Calculated properties

Task: estimate the r2SCAN meta-GGA result for Ga2SrO4 in C2, #5.
Answer: unit cell volume 406.7 Å³ and number of atoms in the cell 28

Q: What does r2SCAN meta-GGA give for KBa3IrO6 in R-3c?
A: The unit cell volume (hexagonal axes) is 1117 Å³ and the number of atoms in the cell is 66.

Q: What does GFN1-xTB (tight binding) give for Sn3Si in P3m1, #156?
A: The unit cell volume is 122.8 Å³, the number of formula units Z is 1 and the volume per atom is 30.69 Å³.

Task: estimate the PBE+U result for BaTb2Co2O7 in C2/m.
Answer: unit cell volume 597.1 Å³ and number of atoms in the cell 48

Task: estimate the GGA-PBE result for SnWTe8 in P422.
Answer: unit cell volume (Z = 1) 352.6 Å³

Q: What does rigid-ion Morse (force field) give for ZnMg3O4 in I4/mmm, #139?
A: The unit cell volume is 301.1 Å³ and the number of formula units Z is 4.

Q: What does r2SCAN meta-GGA give for HgTi in P4/mmm, #123?
A: The unit cell volume (Z = 1) is 37.20 Å³.

Task: estimate the r2SCAN meta-GGA result for NpNa2CsO5 in Immm, #71.
Answer: unit cell volume 294.5 Å³, number of atoms in the cell 18 and volume per atom 16.36 Å³

Q: What does r2SCAN meta-GGA give for Sn8PdCuLa4 in Cm, #8?
A: The unit cell volume (Z = 2) is 760.4 Å³.

Task: estimate the GGA-PBEsol result for BiScS3 in P21/m (remark: doubtful: two programs disagree under PBEsol).
Answer: unit cell volume (Z = 2) 247.2 Å³ and volume per atom 24.72 Å³

Q: What does SevenNet-0 (machine-learned potential) give for Cu3Co5Fe2 in P3m1, #156?
A: The unit cell volume is 112.7 Å³ and the number of atoms in the cell is 10.

Task: estimate the r2SCAN+rVV10 result for Ti2Te3Se in P-3m1.
Answer: unit cell volume (12 atoms) 314.4 Å³

Q: What does rigid-ion Morse (force field) give for alpha-quartz GeO2 in P3221?
A: The unit cell volume (9 atoms) is 149.6 Å³.

Q: What does SevenNet-l3i5 (machine-learned potential) give for L21 FeRu2Si?
A: The unit cell volume is 206.9 Å³ and the number of formula units Z is 4.

Task: estimate the r2SCAN+U+rVV10 result for Ti2I3Br3 in P-62m, #189.
Answer: unit cell volume 270.2 Å³ and number of formula units Z 1

Q: What does r2SCAN meta-GGA give for CuCaSb in P63/mmc, #194?
A: The unit cell volume (6 atoms) is 139.9 Å³.

Task: estimate the r2SCAN+D4 result for Li3YBi2Se2S4 in P-3m1.
Answer: unit cell volume 260.5 Å³, number of formula units Z 1 and volume per atom 21.71 Å³

Task: estimate the optB88-vdW result for Ag2S in Pn-3m, #224.
Answer: unit cell volume 159.0 Å³, number of formula units Z 2 and volume per atom 26.50 Å³

Task: estimate the PET-OMat-S (machine-learned potential) result for LuScO2S in P4mm.
Answer: unit cell volume 83.71 Å³ and number of formula units Z 1

Task: estimate the DFT-LDA result for Hg4TeO7 in F-43m, #216.
Answer: unit cell volume 796.0 Å³ and number of atoms in the cell 48

Q: What does r2SCAN meta-GGA give for Cd3Na2O4 in C2/m, #12?
A: The unit cell volume is 260.5 Å³, the number of formula units Z is 2 and the volume per atom is 14.47 Å³.

Q: What does GGA-PBE give for MoVN2 in P-6m2, #187?
A: The unit cell volume (Z = 1) is 37.64 Å³.

Task: estimate the PET-MAD (a learned potential that was trained on r2SCAN), at its own relaxed structure and not DFT's result for celestite (SrSO4).
Answer: unit cell volume (Z = 4) 306.7 Å³

Task: estimate the r2SCAN+D3(BJ)-ATM result for Sc6As4TeS in C2/m.
Answer: unit cell volume 493.0 Å³ and number of formula units Z 2

Task: estimate the PET-OMat-S (machine-learned potential) result for AlGaSc2N4 in Cm, #8.
Answer: unit cell volume 166.7 Å³ and number of atoms in the cell 16

Q: What does GGA-PBE give for Sn2SiGeO8 in Imm2, #44?
A: The unit cell volume is 258.6 Å³ and the number of formula units Z is 2.

Q: What does r2SCAN meta-GGA give for Ta3Lu2Ba6TlO18 in I4/m, #87?
A: The unit cell volume is 890.4 Å³ and the number of formula units Z is 2.

Task: estimate the DFT-LDA result for IrPbRbH6 in P3m1, #156.
Answer: unit cell volume (Z = 1) 117.0 Å³

Task: estimate the r2SCAN+U result for Co2PO4Cl in C2/c, #15.
Answer: unit cell volume 838.4 Å³, number of atoms in the cell 64 and volume per atom 13.10 Å³

Q: What does MACE-MPA-0 (machine-learned potential) give for IrRh2 in Immm?
A: The unit cell volume is 85.15 Å³ and the number of formula units Z is 2.

Task: estimate the GGA-PBEsol result for Ti2S3O in Amm2.
Answer: unit cell volume 194.1 Å³, number of formula units Z 2 and volume per atom 16.18 Å³

Q: What does DFT-LDA give for zincite (ZnO)?
A: The unit cell volume is 45.41 Å³, the number of formula units Z is 2 and the volume per atom is 11.35 Å³.